{"formula": "Na3Cr2TiTe6", "sg": "C2/m", "xc": "r2SCAN+rVV10", "Curie-Weiss temperature θ_CW [K]": 149}